According to r2SCAN+rVV10 with HSE06 band edges, interstitial H in beta-V2O5 (space group P21/m) (remark: further charges may be stable) has a unpaired electrons (charge +1) of 0.00 and a unpaired electrons (charge 0) of 1.

At the r2SCAN with HSE06 band edges level, a vacancy on the O sublattice in reidite (ZrSiO4) (space group I4_1/a) shows a unpaired electrons (charge +2) of 0.00, a unpaired electrons (charge 0) of 0.00 and a unpaired electrons (charge -1) of 1.